At the MACE-MPA-0 (machine-learned potential) level, NiCo2Si6 (#15) shows a conventional cell volume (36 atoms) of 470.7 Å³.
According to r2SCAN-L, Ba2GeSe4 (#11) has a volume of the conventional unit cell (14 atoms) of 438.1 Å³.
At the HSEsol+SOC level, VNb3C2Si2 (#6) shows a cell volume V of 103.5 Å³ and a number of atoms in the cell of 8.
According to rev-vdW-DF2, Cs2AgBiBr6 (Fm-3m) has a cell volume V (Z = 4) of 1440 Å³ and a volume per atom of 35.99 Å³.
At the HSE06 hybrid DFT level, cubic rubidium fluosilicate shows a unit-cell volume of 620.7 Å³ and a number of atoms in the cell of 36.
At the r2SCAN+SOC level, IrNaRb2Br6 (#164) shows a unit-cell volume of 335.1 Å³ and a number of atoms in the cell of 10.
According to r2SCAN meta-GGA, tellurium(II) oxide (#131) has a cell volume V (Z = 2) of 75.28 Å³ and a volume per atom of 18.82 Å³.
According to DFT-LDA, ScBN2 (P-6m2) (remark: doubtful: it relaxed to a cell whose proportions differ from the given one's by over 8%) has a cell volume V of 51.56 Å³, a number of atoms in the cell of 4 and a volume per atom of 12.89 Å³.
At the r2SCAN+rVV10 level, HgAg2O2 (#12) shows a volume of the conventional unit cell of 170.8 Å³ and a number of formula units Z of 2.
At the DFT (PBEsol) level, Au5Sr (#191) shows a cell volume (6 atoms) of 123.9 Å³.
At the r2SCAN+U level, V3TiO9 (#9) shows a unit cell volume (52 atoms) of 802.4 Å³.
At the PET-OMAD-S (machine-learned potential) level, ZrIrSi3 (I4mm) shows a unit-cell volume of 158.1 Å³, a number of atoms in the cell of 10 and a volume per atom of 15.81 Å³.
At the vdW-DF-cx level, HfSiC2 (#115) shows a volume of the unit cell (4 atoms) of 52.53 Å³ and a volume per atom of 13.13 Å³.
At the PET-MAD-S 1.6 (machine-learned potential) level, InAg (#74) (remark: doubtful: it relaxed to a cell whose proportions differ from the given one's by over 8%) shows a unit cell volume of 328.9 Å³, a number of atoms in the cell of 16 and a volume per atom of 20.56 Å³.
According to r2SCAN meta-GGA, WIn4O5 (#14) has a volume of the unit cell (Z = 8) of 1307 Å³.
According to r2SCAN+U, Mn2NaO4 (#62) has a volume of the unit cell of 283.6 Å³, a number of atoms in the cell of 28 and a volume per atom of 10.13 Å³.
According to MACE-MPA-0 (machine-learned potential), GaPt2Sc3 (#71) has a unit cell volume (12 atoms) of 227.9 Å³.
According to PET-OMAD-S (machine-learned potential), TaSnGe2 (#156) has a conventional cell volume (4 atoms) of 105.5 Å³ and a volume per atom of 26.36 Å³.
At the r2SCAN meta-GGA level, PtMgPr (#189) shows a cell volume (9 atoms) of 206.5 Å³ and a volume per atom of 22.94 Å³.
At the r2SCAN+U level, CoGa2IrO8 (Cmmm) shows a unit cell volume of 236.9 Å³ and a number of atoms in the cell of 24.
According to r2SCAN+SOC, CsYTlInI6 (R3) has a volume of the conventional unit cell (hexagonal axes) of 1497 Å³ and a number of atoms in the cell of 30.
At the DFT (PBEsol) level, Mg2NBr (R3m) shows a volume of the conventional unit cell (hexagonal axes) of 185.2 Å³ and a number of formula units Z of 3.
According to r2SCAN meta-GGA, ZnBa2O3 (#71) has a unit cell volume of 204.0 Å³ and a number of atoms in the cell of 12.
At the DFT (PBEsol) level, SnSi2Ge3 (#44) shows a cell volume V of 280.3 Å³ and a number of formula units Z of 2.
At the rev-vdW-DF2 level, Ge5S3Se6Te (#156) shows a unit-cell volume (15 atoms) of 336.7 Å³.
According to r2SCAN+rVV10, Li2NbO3 (Immm) has a unit cell volume (12 atoms) of 108.7 Å³.
At the GFN1-xTB (tight binding) level, titanium (#229) shows a volume of the conventional unit cell (2 atoms) of 35.48 Å³ and a volume per atom of 17.74 Å³.
At the r2SCAN meta-GGA level, CaAl4 (I4/mmm) shows a cell volume of 209.6 Å³ and a number of formula units Z of 2.
At the vdW-DF2 level, TaNb2W3 (P4/mmm) shows a cell volume V of 108.1 Å³ and a number of atoms in the cell of 6.
According to DFT-LDA, Ga4SbBi3 (#215) has a cell volume V of 238.4 Å³ and a number of atoms in the cell of 8.
According to r2SCAN meta-GGA, TiZrGe (#139) has a volume of the conventional unit cell (12 atoms) of 219.4 Å³.
At the DFT (PBE) level, PtPb4 (Ccce) shows a volume of the conventional unit cell of 586.0 Å³ and a number of atoms in the cell of 20.